First-principles data

HSE06+SOC predicts that conduction-band electrons in SrBPO₅ (strontium borophosphate) (space group P3₁21) has a Seebeck coefficient (1e+18 cm⁻³ doping, 900 K) of -544 uV/K, a Seebeck coefficient (1e+19 cm⁻³ doping, 900 K) of -347 uV/K and a Seebeck coefficient (1e+20 cm⁻³ doping, 900 K) of -164 uV/K.